{"formula": "ordered ScGa0.5Al0.5O3", "sg": "P-6m2, no. 187", "xc": "DFT-LDA", "cell volume V (10 atoms) [Å³]": 103.6, "volume per atom [Å³]": 10.36}
{"formula": "Zr3Cu4Ge6", "sg": "I4/mmm, no. 139", "xc": "revTPSS", "cell volume V (Z = 2) [Å³]": 407.7}
{"formula": "C2H5N3O3", "sg": "Cc, no. 9", "xc": "r²SCAN+D3(BJ)", "cell volume V [Å³]": 419.9, "number of atoms in the cell": 52}
{"formula": "KCdInAs2", "sg": "I-4m2, no. 119", "xc": "HSEsol", "cell volume V (Z = 2) [Å³]": 272.0, "volume per atom [Å³]": 27.20}
{"formula": "Ti20Al3Si9", "sg": "Pm, no. 6", "xc": "r²SCAN", "cell volume V [Å³]": 503.4, "number of atoms in the cell": 32}
{"formula": "Al2GaP2As", "sg": "I4mm, no. 107", "xc": "PET-OMAD-S (machine-learned potential)", "cell volume V [Å³]": 202.0, "number of formula units Z": 2, "volume per atom [Å³]": 16.84}
{"formula": "zinc-blende ZnS", "sg": "F-43m, no. 216", "xc": "PBEsol+D3(BJ)", "cell volume V (Z = 4) [Å³]": 149.6, "volume per atom [Å³]": 18.70}
{"formula": "MoCuSi2", "sg": "Cm, no. 8", "xc": "r²SCAN", "cell volume V [Å³]": 2064, "number of atoms in the cell": 160}
{"formula": "Zr2PCl2", "sg": "R-3m, no. 166", "xc": "DFT-LDA", "cell volume V (hexagonal axes) [Å³]": 303.9, "number of formula units Z": 3, "volume per atom [Å³]": 20.26}
{"formula": "Sn6Si3Ge", "sg": "Imm2, no. 44", "xc": "HSE", "cell volume V [Å³]": 576.1, "number of formula units Z": 2}
{"formula": "ScB3N4", "sg": "P-43m, no. 215", "xc": "r²SCAN", "cell volume V (8 atoms) [Å³]": 62.26, "volume per atom [Å³]": 7.782}
{"formula": "tin(IV) sulfide", "sg": "P6_3/mmc, no. 194", "xc": "optB88-vdW", "cell volume V [Å³]": 138.0, "number of formula units Z": 2, "volume per atom [Å³]": 23.01}
{"formula": "ZnGa4N5", "sg": "I-4", "xc": "r²SCAN", "cell volume V (20 atoms) [Å³]": 229.4, "volume per atom [Å³]": 11.47}
{"formula": "AuBe2N", "sg": "I-42d, no. 122", "xc": "r²SCAN", "cell volume V [Å³]": 183.4, "number of formula units Z": 4}
{"formula": "Mg3Zn3Se5O", "sg": "R32, no. 155", "xc": "r²SCAN", "cell volume V (hexagonal axes, Z = 3) [Å³]": 776.2}
{"formula": "SrTiBr6", "sg": "R-3m, no. 166", "xc": "GGA-PBEsol", "cell volume V (hexagonal axes) [Å³]": 983.5, "number of formula units Z": 3, "volume per atom [Å³]": 40.98}
{"formula": "ordered Ba0.5Sr0.5TiO3", "sg": "Fm-3m, no. 225", "xc": "GGA-PBE", "cell volume V [Å³]": 507.9, "number of atoms in the cell": 40}
{"formula": "TaVH4", "sg": "I4_1/amd, no. 141", "xc": "r²SCAN", "cell volume V [Å³]": 170.2, "number of formula units Z": 4, "volume per atom [Å³]": 7.090}
{"formula": "Fe3Al2Sn", "sg": "P-3m1, no. 164", "xc": "MACE-MPA-0 (machine-learned potential)", "cell volume V [Å³]": 78.22, "number of atoms in the cell": 6}
{"formula": "Sr11YTi8O28", "sg": "Cm", "xc": "r²SCAN+rVV10", "cell volume V [Å³]": 1224, "number of atoms in the cell": 96}
{"formula": "YAl2GaO6", "sg": "R3, no. 146", "xc": "r²SCAN", "cell volume V (hexagonal axes, 30 atoms) [Å³]": 300.9}
{"formula": "CoFe", "sg": "Pm-3m, no. 221", "xc": "EAM (force field)", "cell volume V [Å³]": 22.75, "number of formula units Z": 1}
{"formula": "Li2BrCl", "sg": "P4/mmm, no. 123", "xc": "r²SCAN", "cell volume V [Å³]": 74.86, "number of formula units Z": 1}
{"formula": "SrPdMnGe2", "sg": "F222, no. 22", "xc": "PET-OMat-S (machine-learned potential)", "cell volume V [Å³]": 381.9, "number of formula units Z": 4}